First-principles data

r2SCAN+rVV10 predicts that P63/mmc WSe2(0001) on R-3m RbTmO2(0001) has a work of separation (WoS) of 0.322 J/m^2, a shortest interatomic distance across the interface of 3.74 Å and a dipole potential step across the interface of 2.53 eV.